Simulation summary

F12Na5V3 (P-62m, no. 189) by r²SCAN+U => saturation magnetization 0.38 T, spin polarisation P(E_F) 100 %
Cl6CoCsY (C2, no. 5) by r²SCAN+U+rVV10 => saturation magnetization 0.12 T
Br4EuLi (I4_1/a, no. 88) by r²SCAN+rVV10 => saturation magnetization 0.42 T, spin polarisation P(E_F) 95 %
CoNi12Rh3 (P4/mmm) by DFT (r2SCAN) => saturation magnetization 0.94 T, spin polarisation P(E_F) -77 %
AuRu2O3F6 (Cm) by DFT (r2SCAN) => saturation magnetization 0.067 T
CoPt2 (Cmcm, no. 63) by DFT (r2SCAN) => saturation magnetization 0.76 T, spin polarisation P(E_F) -32 %
Br7Cu4Rb (Pmn2_1, no. 31) by r²SCAN+rVV10 => saturation magnetization 0.072 T, spin polarisation P(E_F) -96 %
NiRu3Sb8 (P2/m, no. 10) by DFT (r2SCAN) => saturation magnetization 0.028 T, spin polarisation P(E_F) 44 %